DFT results

Na2Ca4ZrNbSi4O17F in P21; r2SCAN; energy above the hull (EAH): 0.0 meV/atom; cohesive energy E$_{c}$: 6.25 eV per atom; mass density: 3.44 g/cm3